DFT results

When SnMgSeBr2 (Cmcm) is calculated with r2SCAN+rVV10, the unit-cell volume is 548.2 Å³, the number of atoms in the cell is 20 and the volume per atom is 27.41 Å³. When Zn2HgCdTe2Se2 (Pm) is calculated with DFT-LDA, the unit-cell volume is 215.6 Å³ and the number of atoms in the cell is 8. When AlIn6N3As4 (R3m) is calculated with GGA-PBEsol, the unit-cell volume (hexagonal axes) is 729.0 Å³ and the number of atoms in the cell is 42. When AlZn2PdLa (Imm2) is calculated with BEEF-vdW, the unit-cell volume is 204.5 Å³ and the number of formula units Z is 2. We ran r²SCAN on Pd2Li2O3 (P-1) and found that its unit-cell volume is 157.2 Å³ and its number of atoms in the cell is 14. We ran r2SCAN+rVV10 on skutterudite-type NiSb3 and found that its unit-cell volume is 765.1 Å³ and its number of formula units Z is 8. We ran r²SCAN on BeGe5Sb2 (P-4m2) and found that its unit-cell volume is 192.6 Å³ and its number of formula units Z is 1. When CdBeSiO4 (I-4) is calculated with GGA-PBEsol, the unit-cell volume (Z = 2) is 158.9 Å³. When AuKC2 (P4/mmm) is calculated with HSE, the unit-cell volume (4 atoms) is 97.44 Å³. When rock salt InN is calculated with GGA-PBE, the unit-cell volume (Z = 4) is 103.3 Å³. We ran GGA-PBEsol on BiSc4Se3 (I4/mmm) and found that its unit-cell volume is 342.2 Å³ and its number of formula units Z is 2. When Al2ZnSe4 (I-4) is calculated with GGA-PBEsol, the unit-cell volume (14 atoms) is 330.0 Å³. When RhAl3 (P63/mmc) is calculated with r²SCAN, the unit-cell volume is 121.4 Å³ and the number of formula units Z is 2. We ran WC on La2Mg3Ca (P4/mmm) and found that its unit-cell volume (6 atoms) is 179.8 Å³. We ran HSE on HgZnCa2As2 (Cm) and found that its unit-cell volume is 294.3 Å³, its number of atoms in the cell is 12 and its volume per atom is 24.52 Å³. When Al4Te3S (Pm-3m) is calculated with r²SCAN, the unit-cell volume is 185.6 Å³, the number of formula units Z is 1 and the volume per atom is 23.20 Å³. We ran PET-OMAD-S+D3(BJ) (machine-learned potential) on V2Mg3O8 (R-3m) and found that its unit-cell volume (hexagonal axes) is 417.2 Å³, its number of atoms in the cell is 39 and its volume per atom is 10.70 Å³. We ran r²SCAN on Sc2ZrN3 (P-3m1) and found that its unit-cell volume (Z = 1) is 69.54 Å³. We ran r²SCAN on CoFe3 (P4/mmm) and found that its unit-cell volume (4 atoms) is 45.84 Å³. We ran PET-MAD-S 1.6 (machine-learned potential) on LuYSe2F2 (R-3m) and found that its unit-cell volume (hexagonal axes) is 368.9 Å³, its number of formula units Z is 3 and its volume per atom is 20.50 Å³. When Mg3Se2Te (Cm) is calculated with SCAN+rVV10, the unit-cell volume (Z = 2) is 338.8 Å³ and the volume per atom is 28.23 Å³. When IrBaGeO6 (P312) is calculated with mBEEF (remark: not the ground state), the unit-cell volume is 131.2 Å³ and the number of atoms in the cell is 9. We ran r²SCAN on Ag7In3 (C2/m) and found that its unit-cell volume is 373.2 Å³ and its number of formula units Z is 2. When Rh5Cd (P4/mmm) is calculated with PET-OMat-S (machine-learned potential), the unit-cell volume is 89.80 Å³ and the number of atoms in the cell is 6.